Formula; Symmetry; System; measured; Functional; Remark; Result
barium telluride BaTe2; I4/mcm; O_Te; -; r2SCAN+rVV10 with HSE06 band edges; -; "(0/2−) CTL above the VBM 0.81 eV; (0/2−) CTL below the CBM 0.31 eV"
C13H18ClNO2; P-1; -; -; r2SCAN+rVV10; -; "mean C Bader volume 9.5 Å³; mean H Bader volume 5.6 Å³; mean O Bader volume 17.4 Å³; mean N Bader volume 13.3 Å³; mean Cl Bader volume 29.4 Å³"
ZnCa2AsN; P21/m; -; -; hybrid DFT (HSE06); -; calculated bandgap energy 1.45 eV
potassium manganese chromium oxide K2Mn2CrO6; C2; -; -; r2SCAN+U; -; "mean K Bader volume 17.6 Å³; mean Mn Bader volume 7.5 Å³; mean Cr Bader volume 7.9 Å³; mean O Bader volume 13.4 Å³"
Nb2PtLi3; Pmm2; -; -; PBEsol+DMFT; -; "maximum dynamically screened moment of a d shell in the paramagnetic state 0.300 Bohr magnetons; max. instantaneous d moment 1.874 Bohr magnetons; quasiparticle mass renormalisation 1.178"
In4AsP3; P-43m; S on P's site, in the growth that favours it most; -; r2SCAN+rVV10 with HSE06 band edges; further charges may be stable; formation energy with the Fermi level at midgap -0.09 eV
BiNaSi2O6; C2/c; -; -; r2SCAN shifted to the HSE06 gap; -; "direct-transition absorption onset at α = 1 × 10⁴ cm⁻¹ 5.14 eV; calculated absorption onset relative to the band gap 0.03 eV; direct-transition absorption onset at α = 10 × 10⁴ cm⁻¹ 5.60 eV; direct absorption coefficient at 589 nm 0.00 per μm; ideal PCE at 0.5 μm absorber thickness (direct transitions only) 0.0 %"
intermetallic TiCr5Al2; P-4m2; -; -; DFT (r2SCAN); -; average DOS within approximately ±0.2 eV of the Fermi level 0.698 states/eV per atom
lanthanum palladium platinum silicide LaPdPtSi2; P4/nmm; -; -; DFT (r2SCAN); -; "imaginary dielectric function ε_2 (interband only) at 3 eV 10; imaginary dielectric function ε_2 (interband only) at 5 eV 7.8"
titanium sulfide TiS2; Pa-3; -; TiS2 (P-3m1): bulk modulus = 45.9 GPa; GFN1-xTB (tight binding); -; bulk modulus B 96 GPa
potassium barium iodide KBa2I5; P21/c; -; -; r2SCAN+U ΔSCF, scaled to measurement; -; estimated lowest 4f→5d absorption energy of Ce³⁺ 3.24 eV
intermetallic Ba2Au3Zn4Ga; P-4m2; -; -; DFT (r2SCAN); -; DOS(E_F) 0.47 per eV per atom
strontium nickel vanadium oxide SrNi2V2O8; R-3; calculated at 300 K; -; r2SCAN+U; -; frequency at 90% cumulative lattice thermal conductivity 364 cm-1
Pm-3m NbIr3(100) on I41/amd TiO2(112); -; -; -; r2SCAN+rVV10; this method failed a lab check: work of separation; separation work 2.51 J/m2
GdOF; R-3m; calculated at 600 K; -; DFT (r2SCAN); -; "Λ_median of heat-carrying phonons 10 nm; thermal-conductivity-weighted median phonon group velocity 2.7 km/s; median relaxation time of heat-carrying phonons 3.8 ps"
As2Se2S(100) slab; C2/m; -; -; r2SCAN+rVV10; -; surface ionization potential (IP) 5.36 eV